Calculated properties

Crystal & Space group & Theory & Unit cell volume (hexagonal axes, 48 atoms) [Å³] \\
\hline
Li4BrCl3 & R-3 & DFT-PBE & 999.8 \\